Computed values

- K2 O3 Pd1 (C2/m, #12): SevenNet-0 (machine-learned potential) volume of the unit cell (Z = 4) 356.5 Å³
- hexagonal close-packed silver: SevenNet-l3i5 (machine-learned potential) volume of the unit cell (2 atoms) 36.11 Å³
- NbV2MoS6 (R3): DFT-PBEsol cell volume V (hexagonal axes, 30 atoms) 482.2 Å³
- Be1 O5 Si2 (Pnma, #62): DFT-r2SCAN volume of the conventional unit cell 285.1 Å³, number of formula units Z 4
- Cl6 Po1 Rb2 (Fm-3m, #225): PET-MAD-S 1.6 (machine-learned potential) volume of the unit cell 1111 Å³, number of formula units Z 4, volume per atom 30.86 Å³
- UNBr (uranium nitride bromide) (P4/nmm, #129): r2SCAN+rVV10 cell volume V (Z = 2) 119.8 Å³
- Al2 C1 Ga1 (R-3m, #166): DFT-r2SCAN unit cell volume (hexagonal axes) 158.3 Å³, number of atoms in the cell 12
- NiPtP (P21/m): DFT-r2SCAN unit cell volume (Z = 2) 81.30 Å³
- Mo1 Sb1 (P-6m2, #187): DFT-PBE unit cell volume (2 atoms) 39.94 Å³
- C3 Ge3 Si4 Sn2 (P3m1, #156): PET-OMAD-S (machine-learned potential) conventional cell volume (12 atoms) 207.9 Å³
- C2 Ta1 Zr1 (P-6m2, #187): DFT-PBEsol unit-cell volume (4 atoms) 48.76 Å³
- Al4 Ga3 In1 Sb8 (R3m, #160): HISS unit cell volume (hexagonal axes) 1411 Å³, number of formula units Z 3
- Bi1 Sc3 Se6 (Pm, #6): r2SCAN+D3(BJ) cell volume V (10 atoms) 252.7 Å³
- reidite (zirconium silicate) (I41/a, #88): PET-OMat-S (machine-learned potential) volume of the conventional unit cell (24 atoms) 241.7 Å³
- Cl6 Cs1 Hf1 Tl1 (P-31c, #163): r2SCAN+rVV10 unit-cell volume (18 atoms) 630.2 Å³
- InGaAlAs3 (Imm2): DFT-PBEsol unit-cell volume 294.0 Å³, number of atoms in the cell 12
- Al1 Mo1 O4 (Cmmm, #65): DFT-r2SCAN unit cell volume (Z = 2) 118.7 Å³
- Al1 Ga7 Pt4 (Amm2, #38): DFT-PBEsol unit cell volume 415.8 Å³, number of formula units Z 2, volume per atom 17.32 Å³
- Cu3 K1 S2 (C2/m, #12): DFT-PBE unit cell volume (Z = 4) 440.2 Å³, volume per atom 18.34 Å³
- Ca2 Co3 Fe1 Si4 (C222, #21): PET-OMat-S (machine-learned potential) cell volume V 302.9 Å³, number of atoms in the cell 20
- In1 S3 Sc1 (Cmc21, #36): SCAN+rVV10 unit cell volume 466.2 Å³, number of atoms in the cell 20
- Cd3P2 (cadmium phosphide) (Ia-3, #206): DFT-PBEsol unit cell volume 1845 Å³, number of atoms in the cell 80
- La2Fe2P2N (C2/m): DFT-r2SCAN unit cell volume 232.2 Å³, number of formula units Z 2, volume per atom 16.59 Å³
- Mg3Zn2CdSe3Te3 (Cm): DFT-r2SCAN conventional cell volume (Z = 2) 685.6 Å³, volume per atom 28.57 Å³
- cubic indium nitride: DFT-r2SCAN cell volume 124.9 Å³, number of atoms in the cell 8
- Ac1 Ag1 Mg1 P2 (P3m1, #156): DFT-r2SCAN unit cell volume (Z = 1) 117.3 Å³
- As4 Ga2 In3 P1 (Cm, #8): DFT-PBEsol cell volume V 506.2 Å³, number of formula units Z 2, volume per atom 25.31 Å³
- CrCo2 (Cmcm): DFT-HSE06 unit cell volume (Z = 4) 121.0 Å³
- Co3 Rh1 (Cmmm, #65): DFT-PBE unit cell volume (Z = 2) 95.27 Å³
- Cl1 F1 Y2 (R3m, #160): PET-MAD-S 1.6 (machine-learned potential) unit cell volume (hexagonal axes, Z = 3) 285.4 Å³
- LaZrBiO6 (P312): WC unit cell volume (Z = 1) 136.3 Å³
- Cr2 Ru1 S5 (P-1, #2): r2SCAN+rVV10 unit cell volume (80 atoms) 1279 Å³